First-principles data

With HSE06 hybrid DFT, we obtain for CeHPo (P-6m2) a calculated band-gap energy of 2.18 eV.